First-principles data

formula	symmetry	case	lab value	theory	remark	result
Mg4Pt2Zn	R-3m, rhombohedral	-	-	r2SCAN meta-GGA	-	G 25.4 GPa; Young's modulus of elasticity 69.4 GPa; ν 0.37; calculated density 7.45 g/cm^3; bulk modulus B 86.0 GPa; universal anisotropy index (5G_V/GR + KV/KR − 6) 1.6
marcasite-type RuP2	-	-	optical gap = 0.8 eV (298 K)	GW (G0W0 from r2SCAN)	-	calculated energy gap 0.95 eV
MgPtGe	Pnma	-	-	r2SCAN meta-GGA	-	interband ε2 at 0.5 eV 56; interband ε2 at 0.75 eV 55; interband ε2 at 1 eV 37; interband ε2 at 1.25 eV 30; interband ε2 at 1.5 eV 24; interband ε2 at 2 eV 12
BaSrMgTaO6	F-43m, cubic	-	-	r2SCAN meta-GGA	-	d(log moment)/d(log volume) 0.28; bulk modulus B 131 GPa
SrAuTeF	P4/nmm, tetragonal	-	-	r2SCAN meta-GGA	-	CBM effective mass 0.23 m_e
FeNiAs4 (110)	P2/m, monoclinic	-	-	r2SCAN meta-GGA	on (110), N next to Fe, H to As	kinetic barrier to dissociation of surface-bound NH3 with the r2SCAN meta-GGA 1.38 eV; r2SCAN activation energy for NH3 dissociation from the gas phase 0.60 eV; energy of dissociatively adsorbed NH3 with adjacent fragments, using the r²SCAN functional 0.41 eV; NH3 dissociation TS energy (r2SCAN) 0.604 eV
Ag7V18O48	P1	-	-	r2SCAN+U	-	E above hull 1 meV atom⁻¹; calculated density 4.42 g/cm^3
Ba2ScTaS6	P21/c	electrons	-	r2SCAN + SOC	The undoped crystal's own electrons and holes change the coefficient by 10 μV/K or more up to 10¹⁸ per cm³ at 900 K, and the second set's often at heavier doping and lower temperature too. Those values hang on the gap, and on giving electrons and holes the same relaxation time. r2SCAN usually makes a gap too narrow. HSE06 gives these bands a gap of 1.47 eV	largest ratio of power factor to scattering time at 300 K 25 ×10¹⁰ W/(m K² s); largest ratio of power factor to scattering time at 600 K 51 ×10¹⁰ W/(m K² s); largest ratio of power factor to scattering time at 900 K 73 ×10¹⁰ W/(m K² s)
Hf3Cu2Ga4	Cm	-	-	r2SCAN meta-GGA	-	5d-projected local density of states at the Fermi level per eV per hafnium atom 0.83; 3d-projected local density of states at the Fermi level per eV per copper atom 0.14; 4s-projected local density of states at the Fermi level per eV per gallium atom 0.016; 4p-projected local density of states at the Fermi level per eV per gallium atom 0.18
TiMo3Sn2	P3m1, trigonal	-	-	r2SCAN meta-GGA	-	calculated density 7.51 g/cm^3; energy relative to competing phases 60 meV atom⁻¹; energy of cohesion 4.75 eV/atom; density of states at the Fermi energy 0.43 per eV per atom
CuMg2IrO6	P21/c	-	-	r2SCAN+U	-	E above hull 47 meV atom⁻¹; calculated density 6.41 g/cm^3; SOC-corrected formation energy -1.690 eV/atom
TlPuV2O8	C2/m	-	-	r2SCAN+U	-	main component Vzz of the EFG tensor at Tl -7.58 ×10²¹ V/m²; thallium electric field gradient (EFG) asymmetry parameter 0.26; main component Vzz of the EFG tensor at V -3.05 ×10²¹ V/m²; vanadium electric field gradient (EFG) asymmetry parameter 0.67; magnitude of e²qQ/h at the V site 3.83 MHz; highest NQR transition frequency for V 0.783 MHz
FeSeS	P2_1/c, monoclinic	-	-	r2SCAN meta-GGA	-	dE_g/dP 7.5 meV/GPa; calculated V(dE_g/dV) -1.03 eV; calculated rate of change of the minimum vertical gap with the natural logarithm of volume -1.63 eV; bulk modulus B 138 GPa
CsZnAs	P-6m2, hexagonal	-	-	r2SCAN meta-GGA	-	hole effective mass (harmonic mean over directions) 0.182 m_e
PtHg3	Cmmm	-	-	r2SCAN meta-GGA	-	ΔHf -0.03 eV/atom
W2HfMoS8	P3m1, trigonal	-	-	PBEsol+DMFT	-	largest screened d-shell local moment in the paramagnetic phase 0.043 μB; highest instantaneous on-site magnetic moment of the d electrons 1.736 μB; effective mass enhancement 1.002
GdSI	Pmmn, orthorhombic	-	-	HSE06 hybrid DFT	-	calculated energy gap 3.54 eV
Bi2NiPtO6	R3, rhombohedral	T/K = 600	-	r2SCAN+U	-	percentage ratio of third-order to harmonic forces under classical thermal sampling 22; 100 × τ_4ph⁻¹/τ_total⁻¹ for heat-carrying modes 10; percentage of lattice thermal conductivity from wave-like tunnelling 21
SbB2O3F3	Cm, monoclinic	-	-	diffusion Monte Carlo on cohesion (with LDA's fixed nodes)	-	DMC cohesive energy 5.33 eV/atom
CaV2O4	Fddd	-	-	r2SCAN+U	-	V–O nearest-neighbor distance 2.01 Å; Ca–O nearest-neighbor distance 2.19 Å
La2PmCuS5	Cmc21	-	-	r2SCAN meta-GGA	-	mean atomic volume 22.6 Å³ per atom
BaZnTe2O7	Ama2, orthorhombic	free carriers (electrons)	-	r2SCAN + SOC	-	largest ratio of power factor to scattering time at 300 K 12 ×10¹⁰ W/(m K² s); largest ratio of power factor to scattering time at 600 K 20 ×10¹⁰ W/(m K² s); largest ratio of power factor to scattering time at 900 K 26 ×10¹⁰ W/(m K² s)
SrPdCuSb2	P4/nmm, tetragonal	-	-	r2SCAN meta-GGA	-	hyperbolic spectral bandwidth Δ(ħω) 0.00 eV; ⟨ε2^inter⟩ (800–2500 nm) 25
Tl3Bi2NpS6	C2/m, monoclinic	-	-	r2SCAN+rVV10	-	electron effective mass along an axis tilted 7 degrees from [10−1] 0.17 m_e; me* along b 0.42 m_e; electron effective mass along an axis tilted 12 degrees from [101] 0.43 m_e
GaPu3S6	Cmc2_1, orthorhombic	-	-	r2SCAN meta-GGA	-	μ_0M_s 0.72 T
SrCa5Cd3	P6_3/mcm, hexagonal	-	-	r2SCAN meta-GGA	-	calculated energy gap 0.00 eV
Ba2GdTaO6	C2/m, monoclinic	-	-	r2SCAN meta-GGA	-	μ_0M_s 0.53 T
CdCoIO6	P312, trigonal	-	-	r2SCAN meta-GGA	-	mean atomic volume 11.7 Å³ per atom
La4Pt3Sn	Pmm2	-	-	r2SCAN meta-GGA	-	density of states at the Fermi level with spin-orbit coupling 0.57 per eV per atom
Cs3P7	P4_1, tetragonal	-	-	r2SCAN+rVV10	-	G 5.7 GPa; Young's modulus of elasticity 15.1 GPa; ν 0.32; calculated density 3.02 g/cm^3; bulk modulus B 13.9 GPa; universal anisotropy index (5G_V/GR + KV/KR − 6) 0.39
Ca4Al2(CO3)(OH)12·5H2O	P1	-	density = 2.17 g/cm³ (monocarboaluminate)	r2SCAN+rVV10	-	E above hull 0.0 meV atom⁻¹; energy of cohesion 4.47 eV/atom; calculated density 2.28 g/cm^3
CrRh3 (111)	Pm-3m, cubic	thickness t = 4.3 Å	-	r2SCAN meta-GGA	doubtful	⟨dNN⟩ 2.593 Å; separation of the film's two opposite outermost atomic planes 2.114 Å; closest atom–atom distance 2.593 Å